Simulation summary

PET-OMat-S (machine-learned potential) gives CrPd3Cu3 (space group P63/m) (remark: not the ground state) an elastic modulus C<sub>44</sub> of 29.21 GPa, a ν (Hill average) of 0.379, a longitudinal sound velocity v<sub>l</sub> (polycrystalline) of 4.451 km/s, a shear sound speed (polycrystalline) of 1.965 km/s and a Θ<sub>D</sub> (elastic) of 275.1 K.

r2SCAN+U and HSE06 predicts that AlVO3 (space group P-1) has a static ε<sub>r</sub> of 16.

r2SCAN+rVV10 with HSE06 band edges predicts that Fm-3m SrF2(111) on P-3m1 SrMg2N2(0001) has a valence band offset E<sub>v</sub>(SrF<sub>2</sub>) − E<sub>v</sub>(SrMg<sub>2</sub>N<sub>2</sub>) of -6.40 eV and a conduction band offset E<sub>c</sub>(SrF<sub>2</sub>) − E<sub>c</sub>(SrMg<sub>2</sub>N<sub>2</sub>) of -0.276 eV.

B3LYP predicts that MgZn<sub>5</sub>O<sub>6</sub> (space group No. 164) has a calculated bandgap of 3.5 eV.

r2SCAN predicts that CaRhGa2 (space group Pnma) has a σ<sub>abs</sub>/V for a small spherical nanoparticle in water at λ = 400–700 nm of 17 μm²/μm³ and a σ<sub>abs</sub>/V for a small spherical nanoparticle in water at λ = 700–1350 nm of 5.2 μm²/μm³.

r2SCAN predicts that SrCaAgSn (space group No. 216) has a mean Bader atomic volume of strontium of 20.1 Å³, a mean Bader atomic volume of calcium of 15.8 Å³, a mean Bader atomic volume of silver of 33.8 Å³ and a mean Bader atomic volume of tin of 46.0 Å³.

r2SCAN gives InHfNbO<sub>6</sub> (space group No. 163) a 5s orbital population per In atom (occupied states) of 0.5, a VBM-referenced center of mass of the occupied In 5s partial DOS of -4.95 eV, a 5p orbital population per In atom (occupied states) of 0.7, a VBM-referenced center of mass of the occupied In 5p partial DOS of -3.44 eV, a 5d orbital population per Hf atom (occupied states) of 1.7 and a VBM-referenced center of mass of the occupied Hf 5d partial DOS of -2.97 eV.

r2SCAN gives ordered Hf<sub>0.5</sub>Zr<sub>0.5</sub>O<sub>2</sub> (space group No. 4) an α<sub>h</sub> of 3.33, a binding energy of the hole polaron of 270 meV, an effective mass of the hole polaron of 5.0 mₑ and an averaged LO-phonon energy E<sub>LO</sub> of 77 meV.

HSE06 predicts that CsBaP (space group P4/nmm) has a calculated direct band gap of 1.579 eV.

r2SCAN with HSE06 band edges predicts that the point defect Va<sub>Al</sub> in Hf<sub>2</sub>Pd<sub>2</sub>AlSb (space group No. 122) has an emission linewidth at 300 K for electron capture by the +1 charge state of 0.17 eV.

G0W0+BSE gives BaCaSn2O6 (space group P4/mmm) a refractive index n at 589 nm with electron-hole interaction of 2.020.

r2SCAN gives SnIrTe (space group No. 4) a second-order elastic constant C<sub>44</sub> of 70.7 GPa, a second-order elastic constant C<sub>55</sub> of 60.2 GPa, a second-order elastic constant C<sub>66</sub> of 87.8 GPa, a second-order elastic constant C<sub>15</sub> of 7.2 GPa, a second-order elastic constant C<sub>25</sub> of -16.6 GPa and a second-order elastic constant C<sub>35</sub> of -18.2 GPa.

Stillinger-Weber (force field) gives ordered CdSe<sub>0.2</sub>Te<sub>0.8</sub> (space group No. 44) a bulk modulus B of 44 GPa.

r2SCAN predicts that CaMnB<sub>4</sub> (space group No. 55) has a ΔE<sub>f</sub> of -0.4 eV per atom.

r2SCAN predicts that NiRh<sub>4</sub>IrGa<sub>2</sub> (space group No. 123) has a d<sub>NN</sub>(Ni–Rh) of 2.59 Å, a d<sub>NN</sub>(Rh–Ga) of 2.59 Å and a d<sub>NN</sub>(Rh–Ir) of 2.67 Å.

PBEsol predicts that the neutral point defect C<sub>i</sub> in Fe<sub>6</sub>ZnInN<sub>2</sub> (space group No. 225) (vs. pure elements, 40 atoms/cell) has an E<sub>f</sub> of 2.3 eV.